Calculated properties

CrTiSbO6 (P-421m); HSE06, on the structure from r2SCAN+U; high-frequency dielectric constant: 4.86
orthorhombic gallium vanadate (#63); r2SCAN+U; high-frequency dielectric constant: 4.14; wavenumber of the softest optical phonon: 158 cm-1; maximum phonon frequency ω_max at Γ (with NAC): 1032 cm-1; maximum refractive index n over all polarization directions: 2.08; largest principal Born effective charge of V: 4.16 e
double perovskite ScKCs2Cl6; r2SCAN and r2SCAN+rVV10 (remark: has imaginary modes); high-frequency dielectric constant: 2.68; refraction index: 1.64; birefringence: 0.000; sub-gap reflectivity R: 0.058; electronic polarizability volume: 27.0 Å³ per formula unit; largest ωLO among the polar modes: 357 cm-1
monoclinic Cs3BAs2 (#15); r2SCAN and r2SCAN+rVV10; high-frequency dielectric constant: 4.47; ionic dielectric constant: 3.83; refraction index: 2.11; birefringence: 0.399; sub-gap reflectivity R: 0.128; electronic polarizability volume: 29.4 Å³ per formula unit
MgZnSe2 (P3m1); r2SCAN and r2SCAN+rVV10; high-frequency dielectric constant: 5.24; ionic dielectric constant: 2.82; refraction index: 2.29; birefringence: 0.025; sub-gap reflectivity R: 0.154; electronic polarizability volume: 13.6 Å³ per formula unit
monoclinic Sn2BaS3 (#11); HSE06; high-frequency dielectric constant: 7.71; refraction index: 2.78; birefringence: 0.060; sub-gap reflectivity R: 0.221; electronic polarizability volume: 26.6 Å³ per formula unit
CsMnF4·2H2O (C2/c); HSE06; high-frequency dielectric constant: 2.16; refraction index: 1.47; birefringence: 0.052; sub-gap reflectivity R: 0.036; electronic polarizability volume: 10.3 Å³ per formula unit
Ba3PdAl10O20 (C2/m); HSE06; high-frequency dielectric constant: 3.18; refraction index: 1.78; birefringence: 0.059; sub-gap reflectivity R: 0.079; electronic polarizability volume: 42.5 Å³ per formula unit
rhombohedral strontium stannate (#148); HSE06; high-frequency dielectric constant: 3.41; refraction index: 1.85; birefringence: 0.077; sub-gap reflectivity R: 0.089; electronic polarizability volume: 7.82 Å³ per formula unit
monoclinic Zn2Ba2ClF7 (#11); r²SCAN; high-frequency dielectric constant: 2.58; ionic dielectric constant: 10.3; refraction index: 1.61; birefringence: 0.042; sub-gap reflectivity R: 0.054; electronic polarizability volume: 15.6 Å³ per formula unit
SrCo3(P2O7)2 (P21/c); HSE06; high-frequency dielectric constant: 2.88; refraction index: 1.70; birefringence: 0.029; sub-gap reflectivity R: 0.067; electronic polarizability volume: 23.5 Å³ per formula unit
CaPS4 (P-1); r2SCAN and r2SCAN+rVV10; high-frequency dielectric constant: 4.39; ionic dielectric constant: 2.35; refraction index: 2.09; birefringence: 0.207; sub-gap reflectivity R: 0.125; electronic polarizability volume: 18.9 Å³ per formula unit